DFT results

## V2NbC2 (space group R-3m)
PET-MAD-S 1.6 (machine-learned potential) results
cell volume (hexagonal axes): 167.1 Å³
number of formula units Z: 3

## Al2Au2AgMg (space group P-3m1)
r²SCAN results
cell volume: 100.9 Å³
number of atoms in the cell: 6

## AlMn3 (space group P63/mmc)
GGA-PBEsol results
remark: not the ground state
cell volume: 91.64 Å³
number of atoms in the cell: 8

## Cd5MgS2Te4 (space group P3m1)
optB88-vdW results
remark: doubtful: the cell isn't fully relaxed
cell volume (Z = 1): 391.4 Å³

## NaAlS2 (space group P-4m2)
GAM results
cell volume (4 atoms): 92.36 Å³

## In3GaN4 (space group P-43m)
r²SCAN results
cell volume (8 atoms): 115.6 Å³

## LaMg3 (space group Fm-3m)
r²SCAN results
cell volume (16 atoms): 422.1 Å³

## Ag6PtGa (space group P4/mmm)
PET-MAD-S 1.6 (machine-learned potential) results
cell volume: 134.8 Å³
number of formula units Z: 1

## PbSb2O6-type MnSb2O6
r2SCAN+U results
cell volume (Z = 1): 110.0 Å³

## MgHg4Te5 (space group I-4m2)
PET-OMAD-S (machine-learned potential) results
cell volume (20 atoms): 687.4 Å³

## Ni6FeHf2 (space group C2/m)
GGA-PBEsol results
cell volume (18 atoms): 222.5 Å³

## Ga2InTeSe2 (space group P3m1)
r2SCAN+D3(BJ) results
cell volume (12 atoms): 337.2 Å³

## NbNaCs2OBr5 (space group I4mm)
GGA-PBEsol results
cell volume: 603.4 Å³
number of atoms in the cell: 20

## Zr5C4O (space group R-3m)
r2SCAN+D3(BJ)-ATM results
cell volume (hexagonal axes, 30 atoms): 385.6 Å³

## InGa2PSb2 (space group P3m1)
PET-OMat-S (machine-learned potential) results
cell volume (Z = 1): 174.0 Å³

## MoNb2Al (space group Fm-3m)
rMS-RPBEl results
cell volume: 268.2 Å³
number of atoms in the cell: 16
volume per atom: 16.76 Å³

## Ni2CuCa2 (space group Immm)
GGA-PBEsol results
cell volume: 177.7 Å³
number of atoms in the cell: 10

## Al9P (space group Cmcm)
r²SCAN results
cell volume: 1399 Å³
number of formula units Z: 8

## Hf4CN3 (space group I4/mmm)
PET-OMAD-S (machine-learned potential) results
cell volume: 185.2 Å³
number of formula units Z: 2
volume per atom: 11.58 Å³

## Li2AlH5 (space group P4/mmm)
SevenNet-0 (machine-learned potential) results
cell volume (Z = 1): 80.25 Å³
volume per atom: 10.03 Å³

## IBrCl2 (space group P-1)
r2SCAN+D3(BJ) results
cell volume: 255.1 Å³
number of atoms in the cell: 8

## CoPd11Si4 (space group Pm)
r²SCAN results
cell volume (Z = 1): 229.4 Å³

## Ta7Si (space group C2/m)
r²SCAN results
cell volume (Z = 16): 2228 Å³
volume per atom: 17.41 Å³

## BiGa3Te2 (space group I4/mmm)
GGA-PBEsol results
cell volume (12 atoms): 297.1 Å³

## Os2As2TeSe (space group P-1)
PET-OMat-S (machine-learned potential) results
cell volume: 234.5 Å³
number of formula units Z: 2

## HfIn2ZnO6 (space group R3)
r²SCAN results
cell volume (hexagonal axes, 30 atoms): 365.0 Å³

## AlRu2Mo (space group Fm-3m)
GGA-PBEsol results
cell volume (16 atoms): 222.0 Å³

## TiMo3N4 (space group Pm-3m)
PET-OMat-S (machine-learned potential) results
cell volume: 80.16 Å³
number of atoms in the cell: 8

## Mn3CrMo4 (space group P4/mmm)
PET-OMat-S (machine-learned potential) results
cell volume: 107.5 Å³
number of formula units Z: 1

## Rb(ClO4)Ne (space group Cmcm)
r²SCAN results
cell volume (Z = 4): 517.4 Å³

## Pb2Ge5Si5 (space group P3m1)
r²SCAN results
cell volume (12 atoms): 291.0 Å³

## PbSnPd6Cd4 (space group C2/m)
GGA-PBEsol results
cell volume (Z = 2): 411.9 Å³